formula & space group & functional & cell volume (32 atoms) [Å³] & volume per atom [Å³] \\
\hline
orthorhombic La2O5C & Ama2 & DFT (PBE) & 468.5 & 14.64 \\